r²SCAN gives AlMn2Ge2 [Cmce, no. 64] a net spin moment of 1.0 Bohr magnetons per atom.
r2SCAN+U+rVV10 predicts that VInTl2Cl6 [P-1, no. 2] has a net spin moment of 0.0 Bohr magnetons per atom.
r²SCAN predicts that CuGdEuO4 [I4mm, no. 107] has a net spin moment of 0.0 Bohr magnetons per atom.
r2SCAN+rVV10 predicts that HAsO3 [P21/c] has a net spin moment of 0.0 Bohr magnetons per atom.
LDA (VWN) predicts that Rb2LiMoF6 [Fm-3m] has a net spin moment of 0.3 Bohr magnetons per atom.
r²SCAN gives GaRuNiZr [F-43m, no. 216] a net spin moment of 0.2 Bohr magnetons per atom.
r²SCAN gives Al2PtOs [P4/mmm, no. 123] a net spin moment of 0.0 Bohr magnetons per atom.
r2SCAN+rVV10 predicts that ZrU2K3S6 [C2/m, no. 12] has a net spin moment of 0.0 Bohr magnetons per atom.
r²SCAN predicts that Co2MnNb [P4/mmm, no. 123] has a net spin moment of 1.5 Bohr magnetons per atom.
r²SCAN predicts that GaInV6 [Pm-3, no. 200] has a net spin moment of 0.0 Bohr magnetons per atom.
MGGAC gives AgNiB2Br8 [P-3m1, no. 164] a net spin moment of 0.1 Bohr magnetons per atom.
r2SCAN+U predicts that Cr2SrO4 [Pmmn, no. 59] has a net spin moment of 0.0 Bohr magnetons per atom.